Computed values

Compound	Space group	Theory	Net spin moment (with spin-orbit coupling) [μB per formula unit]
La4Au3Ge	No. 25	r²SCAN	0.00
Rb2AcF6	No. 71	r²SCAN	0.65
Cs2AgU3S8	No. 8	r2SCAN+rVV10	4.67
TaNi9Ga2	No. 123	r²SCAN	0.82
Bi16O25	No. 121	r²SCAN	1.99
U6Co	No. 140	r²SCAN	1.61
Bi2MgCoO6	P21/c	r2SCAN+U	0.85
Sc2Sn	No. 194	r²SCAN	1.74